1. SbF3 [Imm2]: r2SCAN+D3 volume of the unit cell (8 atoms) 126.4 Å³